Simulation summary

| compound | space group | system | functional | result |
|---|---|---|---|---|
| monoclinic Ca₂AlGaSb₂O₁₀ | C2, no. 5 | - | MACE-MPA-0 (machine-learned potential) | lowest optical phonon at the zone centre (negative if imaginary) 63.29 cm⁻¹ |
| Au2AgCuIn2 | C2 | - | MACE-MPA-0 (machine-learned potential) | lowest optical phonon at the zone centre (negative if imaginary) 23.23 cm⁻¹ |
| hexagonal CuAg | P6/mmm, no. 191 | on the lattice of CuIn | r²SCAN | lowest optical phonon at the zone centre (negative if imaginary) -35.35 cm⁻¹ |
| tetragonal PbF₄ | I4/mmm, no. 139 | +1.5% biaxial strain in the (001) plane | rev-vdW-DF2 | lowest optical phonon at the zone centre (negative if imaginary) 106.6 cm⁻¹ |
| rhombohedral Pt₃Se₈ | R3̄, no. 148 | - | PBEsol | lowest optical phonon at the zone centre (negative if imaginary) 26.36 cm⁻¹ |
| KNa2TlBrCl3 | Pm | +1.5% biaxial strain in the (001) plane | PBEsol | lowest optical phonon at the zone centre (negative if imaginary) 46.64 cm⁻¹ |
| monoclinic Li₂SrI₄ | C2/m, no. 12 | - | r²SCAN | lowest optical phonon at the zone centre (negative if imaginary) 30.97 cm⁻¹; mean electronic relative permittivity 3.108; long-wavelength refractive index (mean over directions) 1.763 |
| tetragonal Ba₄Zn | I4/m, no. 87 | - | PET-OMAD-S (machine-learned potential) | lowest optical phonon at the zone centre (negative if imaginary) 39.00 cm⁻¹ |